DFT results

r2SCAN+rVV10 gives amorphous (Hf0.6Zr0.28Si0.12)O2 (remark: a learned potential made the glass) a density ρ of 7.63 g cm⁻³.